olivine manganese orthogermanate / r²SCAN+U / formation energy from the elements: -2.01 eV per atom